Computed values

compound; space group; theory; remark; result
YTi2Sn; Cmcm; r2SCAN; -; "elastic constant (C11) 125 GPa; elastic constant (C12) 57.1 GPa; elastic constant (C13) 72.7 GPa; elastic constant (C22) 161 GPa; elastic constant (C23) 57.1 GPa; elastic constant (C33) 124 GPa"
C11H12O2S2; P2_1; r²SCAN+rVV10; -; elastic constant (C46) 1.9 GPa
TiP2Se6; R3; r²SCAN+rVV10; -; elastic constant (C15) 2.5 GPa
Ba3Sc2O6; I4/mmm; r2SCAN; -; "elastic constant (C11) 158 GPa; elastic constant (C12) 96.9 GPa; elastic constant (C13) 61.4 GPa; elastic constant (C33) 165 GPa; elastic constant (C44) 43.2 GPa; elastic constant (C66) 82.5 GPa"
HfNiP2; P4/nmm; r2SCAN; -; "elastic constant (C11) 276 GPa; elastic constant (C12) 103 GPa; elastic constant (C13) 125 GPa; elastic constant (C33) 264 GPa; elastic constant (C44) 86.7 GPa; elastic constant (C66) 93.9 GPa"
Na3TeF; Pm-3m; r2SCAN; -; "elastic constant (C11) 65.2 GPa; elastic constant (C12) 16.9 GPa; elastic constant (C44) 23.3 GPa"
MoFe4Al3; P4/mmm; r2SCAN; -; "elastic constant (C11) 272 GPa; elastic constant (C12) 19.0 GPa; elastic constant (C13) 101 GPa; elastic constant (C33) 248 GPa; elastic constant (C44) 112 GPa; elastic constant (C66) 29.7 GPa"
ZrSn2F8; C2/m; r²SCAN+rVV10; elastically unstable; "elastic constant (C11) 39.6 GPa; elastic constant (C12) -6.8 GPa; elastic constant (C13) 14.3 GPa; elastic constant (C22) 109 GPa; elastic constant (C23) 12.7 GPa; elastic constant (C33) 24.3 GPa"
Zr3Ir2Zn; Pmma; r2SCAN; elastically unstable; "elastic constant (C44) -7.6 GPa; elastic constant (C55) 49.6 GPa; elastic constant (C66) 63.3 GPa"
Mg2PtGe2; C2/m; r2SCAN; -; "elastic constant (C11) 157 GPa; elastic constant (C12) 52.4 GPa; elastic constant (C13) 82.9 GPa; elastic constant (C22) 138 GPa; elastic constant (C23) 74.6 GPa; elastic constant (C33) 102 GPa"
GeSi15; P1; r2SCAN; -; "elastic constant (C24) -3.3 GPa; elastic constant (C25) 5.2 GPa; elastic constant (C26) 6.6 GPa; elastic constant (C34) 8.3 GPa; elastic constant (C35) 3.2 GPa; elastic constant (C36) 4.1 GPa"
Cu3P2S8; P-3m1; r²SCAN+rVV10; -; "elastic constant (C11) 37.4 GPa; elastic constant (C12) 13.8 GPa; elastic constant (C13) 10.7 GPa; elastic constant (C33) 45.7 GPa; elastic constant (C44) 15.3 GPa; elastic constant (C14) 3.4 GPa"
C9H9N3O4; P-1; r²SCAN+rVV10; -; "elastic constant (C11) 19.4 GPa; elastic constant (C12) 8.5 GPa; elastic constant (C13) 8.4 GPa; elastic constant (C22) 32.8 GPa; elastic constant (C23) 16.2 GPa; elastic constant (C33) 36.8 GPa"
La6N3SeS2; C2/m; r2SCAN; -; "elastic constant (C11) 191 GPa; elastic constant (C12) 58.5 GPa; elastic constant (C13) 52.6 GPa; elastic constant (C22) 155 GPa; elastic constant (C23) 83.2 GPa; elastic constant (C33) 164 GPa"
Y2CoIr2; Immm; r2SCAN; -; "elastic constant (C11) 211 GPa; elastic constant (C12) 128 GPa; elastic constant (C13) 85.9 GPa; elastic constant (C22) 225 GPa; elastic constant (C23) 84.9 GPa; elastic constant (C33) 205 GPa"
TeS; P1; r²SCAN+rVV10; -; "elastic constant (C45) 1.2 GPa; elastic constant (C46) 1.6 GPa; elastic constant (C56) 10.6 GPa"